Simulation summary

In2SnGeSe4 in P2/m | SOGGA | cell volume (8 atoms) 190.6 Å³ | volume per atom 23.82 Å³
ScRhPdCu in Pmmm | PET-OMat-S (machine-learned potential) | cell volume V (4 atoms) 60.02 Å³